- monoclinic Ba2P7I (P21/m, #11), at 300 K: r2SCAN+rVV10 lattice thermal conductivity 1.4 W/(m K), isotopically pure lattice thermal conductivity 1.4 W/(m K), lattice thermal conductivity in 100 nm grains 1.1 W/(m K), lattice thermal diffusivity 1.0 mm²/s, isochoric heat capacity 1.38 MJ/(m³ K), heat capacity weighted anharmonic linewidth percent of frequency 1.5
- chalcopyrite magnesium germanium phosphide, at 300 K: r²SCAN lattice thermal conductivity 24 W/(m K), isotopically pure lattice thermal conductivity 25 W/(m K), lattice thermal conductivity in 100 nm grains 9.7 W/(m K), lattice thermal diffusivity 14 mm²/s, isochoric heat capacity 1.63 MJ/(m³ K), heat capacity weighted anharmonic linewidth percent of frequency 0.67
- orthorhombic Ga2Li2GeS6 (Fdd2, #43), at 300 K: r²SCAN lattice thermal conductivity (a) 1.5 W/(m K), lattice thermal conductivity (b) 1.2 W/(m K), lattice thermal conductivity (c) 1.0 W/(m K)
- monoclinic Ti2O9P2 (C2/m, #12), at 300 K: r²SCAN lattice thermal conductivity (a) 3.9 W/(m K), lattice thermal conductivity (b) 7.6 W/(m K), lattice thermal conductivity (c) 3.0 W/(m K)
- cubic Cs3P6N11 (P4132, #213), at 600 K: r²SCAN lattice thermal conductivity 2.0 W/(m K), isotopically pure lattice thermal conductivity 2.0 W/(m K), lattice thermal conductivity in 100 nm grains 1.7 W/(m K), lattice thermal diffusivity 0.89 mm²/s, isochoric heat capacity 2.28 MJ/(m³ K), heat capacity weighted anharmonic linewidth percent of frequency 1.4
- molybdenum, at 600 K: r²SCAN (remark: metallic, and in good metals electrons carry most of the heat; by r2SCAN, their part is 130 W/(m K) at 300 K; the lattice part leaves out scattering by electrons, so may be too high) lattice thermal conductivity 57 W/(m K), isotopically pure lattice thermal conductivity 110 W/(m K), lattice thermal conductivity in 100 nm grains 36 W/(m K), lattice thermal diffusivity 22 mm²/s, isochoric heat capacity 2.60 MJ/(m³ K), heat capacity weighted anharmonic linewidth percent of frequency 0.19
- hexagonal cesium cobalt trichloride (P63/mmc, #194), at 300 K: r2SCAN+U+rVV10 lattice thermal conductivity 1.6 W/(m K), isotopically pure lattice thermal conductivity 1.7 W/(m K), lattice thermal conductivity in 100 nm grains 1.4 W/(m K), lattice thermal diffusivity 1.1 mm²/s, isochoric heat capacity 1.50 MJ/(m³ K), heat capacity weighted anharmonic linewidth percent of frequency 4.5
- orthorhombic MnK2Se2 (Ibam, #72), at 300 K: r2SCAN+rVV10 lattice thermal conductivity (a) 1.2 W/(m K), lattice thermal conductivity (b) 0.81 W/(m K), lattice thermal conductivity (c) 2.0 W/(m K)
- hexagonal strontium sulfate (P6422, #181), at 300 K: r²SCAN lattice thermal conductivity (a) 2.0 W/(m K), lattice thermal conductivity (b) 2.0 W/(m K) [lab value: SrSO4 (celestite, Pnma): thermal conductivity = 1.88 W/(m K) (single crystal, 273 K, crystal orientation unknown)]
- orthorhombic tellurium trioxide (Pnma, #62), at 600 K: r²SCAN lattice thermal conductivity (a) 19 W/(m K), lattice thermal conductivity (b) 18 W/(m K), lattice thermal conductivity (c) 18 W/(m K)
- monoclinic platinum pyrophosphate (P21/c, #14), at 300 K: r²SCAN lattice thermal conductivity 7.7 W/(m K), isotopically pure lattice thermal conductivity 7.7 W/(m K), lattice thermal conductivity in 100 nm grains 4.0 W/(m K), lattice thermal diffusivity 3.6 mm²/s, isochoric heat capacity 2.11 MJ/(m³ K), heat capacity weighted anharmonic linewidth percent of frequency 1.3
- orthorhombic ordered Sn0.5Ge0.5O2 (Cmmm, #65), at 600 K: r²SCAN lattice thermal conductivity 15 W/(m K), isotopically pure lattice thermal conductivity 15 W/(m K), lattice thermal conductivity in 100 nm grains 10 W/(m K), lattice thermal diffusivity 4.2 mm²/s, isochoric heat capacity 3.53 MJ/(m³ K), heat capacity weighted anharmonic linewidth percent of frequency 2.5
- CaZrO3 (R-3), at 600 K: r²SCAN lattice thermal conductivity 5.0 W/(m K), isotopically pure lattice thermal conductivity 5.1 W/(m K), lattice thermal conductivity in 100 nm grains 3.7 W/(m K), lattice thermal diffusivity 1.8 mm²/s, isochoric heat capacity 2.84 MJ/(m³ K), heat capacity weighted anharmonic linewidth percent of frequency 4.1
- CuRu2(P2O7)2 (P-1), at 300 K: r²SCAN lattice thermal conductivity 4.5 W/(m K), isotopically pure lattice thermal conductivity 4.6 W/(m K), lattice thermal conductivity in 100 nm grains 3.3 W/(m K), lattice thermal diffusivity 2.1 mm²/s, isochoric heat capacity 2.21 MJ/(m³ K), heat capacity weighted anharmonic linewidth percent of frequency 1.9
- monoclinic IrSb3S6 (P21/m, #11), at 300 K: r2SCAN+rVV10 lattice thermal conductivity 2.3 W/(m K), isotopically pure lattice thermal conductivity 2.4 W/(m K), lattice thermal conductivity in 100 nm grains 1.9 W/(m K), lattice thermal diffusivity 1.4 mm²/s, isochoric heat capacity 1.68 MJ/(m³ K), heat capacity weighted anharmonic linewidth percent of frequency 2.8
- orthorhombic GaNiS2 (I212121, #24), at 600 K: r²SCAN lattice thermal conductivity 1.8 W/(m K), isotopically pure lattice thermal conductivity 1.8 W/(m K), lattice thermal conductivity in 100 nm grains 1.4 W/(m K), lattice thermal diffusivity 0.82 mm²/s, isochoric heat capacity 2.24 MJ/(m³ K), heat capacity weighted anharmonic linewidth percent of frequency 4.3
- monoclinic SrVO6P (P21/c, #14), at 600 K: r²SCAN lattice thermal conductivity (a) 1.1 W/(m K), lattice thermal conductivity (b) 1.5 W/(m K), lattice thermal conductivity (c) 1.6 W/(m K)
- hexagonal BaGaBO3F2 (P63/m, #176), at 300 K: r²SCAN lattice thermal conductivity (a) 2.4 W/(m K), lattice thermal conductivity (b) 2.4 W/(m K), lattice thermal conductivity (c) 2.3 W/(m K)
- tetragonal CrPtSbO6 (P42nm, #102), at 300 K: r2SCAN+U lattice thermal conductivity 35 W/(m K), isotopically pure lattice thermal conductivity 35 W/(m K), lattice thermal conductivity in 100 nm grains 16 W/(m K), lattice thermal diffusivity 13 mm²/s, isochoric heat capacity 2.70 MJ/(m³ K), heat capacity weighted anharmonic linewidth percent of frequency 0.51
- monoclinic AgLa2P2O (C2/m, #12), at 300 K: r²SCAN lattice thermal conductivity (a) 1.8 W/(m K), lattice thermal conductivity (b) 4.4 W/(m K), lattice thermal conductivity (c) 2.3 W/(m K)
- tetragonal CuAgSr2O4 (P4/mmm, #123), at 300 K: r²SCAN (remark: metallic, and in good metals electrons carry most of the heat; the lattice part leaves out scattering by electrons, so may be too high) lattice thermal conductivity 5.0 W/(m K), isotopically pure lattice thermal conductivity 5.0 W/(m K), lattice thermal conductivity in 100 nm grains 4.0 W/(m K), lattice thermal diffusivity 1.9 mm²/s, isochoric heat capacity 2.58 MJ/(m³ K), heat capacity weighted anharmonic linewidth percent of frequency 3.2
- tetragonal Pa3Cs4O10 (I4/mmm, #139), at 300 K: r²SCAN (remark: metallic, and in good metals electrons carry most of the heat; the lattice part leaves out scattering by electrons, so may be too high) lattice thermal conductivity 3.2 W/(m K), isotopically pure lattice thermal conductivity 3.2 W/(m K), lattice thermal conductivity in 100 nm grains 2.5 W/(m K), lattice thermal diffusivity 1.6 mm²/s, isochoric heat capacity 1.95 MJ/(m³ K), heat capacity weighted anharmonic linewidth percent of frequency 2.9
- Ba3InRhO6 (R-3c), at 300 K: r²SCAN lattice thermal conductivity 5.8 W/(m K), isotopically pure lattice thermal conductivity 5.9 W/(m K), lattice thermal conductivity in 100 nm grains 4.0 W/(m K), lattice thermal diffusivity 2.6 mm²/s, isochoric heat capacity 2.23 MJ/(m³ K), heat capacity weighted anharmonic linewidth percent of frequency 1.9
- rhombohedral gallium telluride (R3m, #160), at 600 K: r2SCAN+rVV10 lattice thermal conductivity (a) 7.5 W/(m K), lattice thermal conductivity (b) 7.5 W/(m K), lattice thermal conductivity (c) 0.72 W/(m K)